DFT results

Formula & Space group & Case & Functional & Remark & Result \\
\hline
OPb3Sn & Pm-3m, no. 221 & - & DFT-LDA & - & compression modulus 67 GPa \\
Ca2HgO6Os & R3, no. 146 & - & r2SCAN meta-GGA & - & m_n* parallel to the (001) plane 3.0 m_0; electron effective mass m_e* along the c direction 26 m_0 \\
AgCuHgSe4Si & I-4, no. 82 & H_i, at the allowed chemical potentials that minimize its formation energy & r²SCAN with HSE06 band edges & - & formation energy for E_F in the middle of the band gap 1.21 eV \\
perovskite H3MgNa & - & (101)-oriented surface & r2SCAN meta-GGA & - & γ_surf 0.51 J m⁻² \\
CsO12Se2Ta3 & P-3m1, no. 164 & C_O, Wyck. 6i, x/a = 0.49, y/b = 0.51, z/c = 0.82 & r²SCAN with HSE06 band edges & further charges may be stable & (4+/2+) CTL above the VBM 2.55 eV; (4+/2+) CTL below the CBM 1.59 eV; (2+/2-) CTL above the VBM 3.27 eV; (2+/2-) CTL below the CBM 0.88 eV \\
IrLiSiTi & F-43m, no. 216 & - & r²SCAN shifted to the HSE06 gap & - & refractive index n (λ → ∞) 3.86; optical dielectric constant 14.9; n at 589 nm 4.64; direct absorption onset at α = 1 μm⁻¹ 2.42 eV; theoretical offset of the absorption onset above the band gap 0.60 eV; direct absorption onset at α = 10 μm⁻¹ 2.44 eV \\
BaGe2P2 & P42mc, no. 105 & - & r²SCAN+SOC & The undoped crystal's own electrons and holes change the coefficient by 10 μV/K or more up to 10¹⁸ per cm³ at 900 K, and the second set's often at heavier doping and lower temperature too. Those values hang on the gap, and on giving electrons and holes the same relaxation time. r2SCAN usually makes a gap too narrow. HSE06 gives these bands a gap of 1.25 eV & undoped electrical conductivity over relaxation time at 600 K 0.0010 ×10¹⁸ per Ω m s; undoped electrical conductivity over relaxation time at 900 K 0.031 ×10¹⁸ per Ω m s \\
CuNbO3 & R3c, no. 161 & - & r²SCAN+U & - & formation energy -2.22 eV atom⁻¹ \\
Rh4YZn8 & I4/mmm, no. 139 & - & r2SCAN meta-GGA & - & ε_1 at 633 nm -2.9; dielectric loss factor ε″ at 633 nm wavelength 11 \\
BaGaO5Ta & C2/c, no. 15 & (110)-oriented surface, 10.7 Å thick film & HSE12 & - & CBM depth below vacuum 0.93 eV \\
Mg3Ni8Zr & P3m1, no. 156 & - & r2SCAN meta-GGA & - & mean atomic volume 13.0 Å^3/atom \\
Ag4Cl7Li & Cm, no. 8 & - & r2SCAN meta-GGA & - & average Bader charge of Li 0.92 e; average Bader charge of Ag 0.75 e; average Bader charge of Cl -0.56 e \\
cubic AlF6K2Li & - & - & r²SCAN+rVV10 & - & theoretical energy gap 8.96 eV \\
Sr2NCl & R-3m & electrons & HSE06+SOC & - & Seebeck coefficient at room temperature and a carrier concentration of 1e+18 cm⁻³ -524 uV/K; Seebeck coefficient at room temperature and a carrier concentration of 1e+19 cm⁻³ -328 uV/K; Seebeck coefficient at room temperature and a carrier concentration of 1e+20 cm⁻³ -148 uV/K; Seebeck coefficient at room temperature and a carrier concentration of 1e+21 cm⁻³ -42 uV/K \\
Sr2YInTe5 & Cmc21 & - & r²SCAN+rVV10 & - & effective mass of electrons 0.33 m_0 \\
F6Hg3O2Ru & P-3m1, no. 164 & - & r²SCAN+rVV10 & - & main component V_zz of the EFG tensor at Ru -24.5 ×10²¹ V/m²; Ru-site field-gradient asymmetry parameter 0.00; abs(C_Q) for Ru 273 MHz; highest Ru NQR frequency 81.9 MHz; main component V_zz of the EFG tensor at O -11.5 ×10²¹ V/m²; O-site field-gradient asymmetry parameter 0.00 \\